First-principles data

| crystal | space group | functional | mean Bader charge (Ta) [e] | mean Bader charge (Pd) [e] | mean Bader charge (Cu) [e] |
|---|---|---|---|---|---|
| tetragonal CuPd9Ta2 | P4/mmm | r²SCAN | 1.63 | -0.39 | 0.22 |